formula	symmetry	functional	result
MoPt4Ni4	No. 139	EAM (force field)	conventional cell volume (Z = 2) 234.6 Å³
MgZn3S3Te	Pmn21	MACE-MPA-0 (machine-learned potential)	unit cell volume (16 atoms) 369.9 Å³; volume per atom 23.12 Å³
periclase (MgO)	-	PBEsol+D3	conventional cell volume (8 atoms) 73.55 Å³; volume per atom 9.193 Å³
Fr2RbPuCl6	No. 225	r2SCAN+rVV10	volume of the conventional unit cell 1516 Å³; number of atoms in the cell 40
delta-TaN	No. 225	PW91	volume of the unit cell (8 atoms) 86.73 Å³
ZnMg	No. 166	r2SCAN+D3(BJ)-ATM	unit cell volume (hexagonal axes) 216.8 Å³; number of atoms in the cell 12
Ba2Fe6O11	No. 5	HSE	volume of the conventional unit cell (38 atoms) 588.2 Å³
Pb5CdSe6	No. 12	GGA-PBEsol	unit-cell volume 657.1 Å³; number of formula units Z 2
Zr4Si2CN	P-3m1	r2SCAN+D3(BJ)-ATM	cell volume V (Z = 1) 125.7 Å³; volume per atom 15.71 Å³
Ta2Nb2Si3Ge	No. 6	PET-OMAD-S (machine-learned potential)	cell volume 127.3 Å³; number of formula units Z 1
Cd2Zn2SnGeO8	No. 25	LDA	cell volume V 167.3 Å³; number of formula units Z 1
InAl7N8	No. 8	r²SCAN	unit-cell volume (32 atoms) 351.7 Å³; volume per atom 10.99 Å³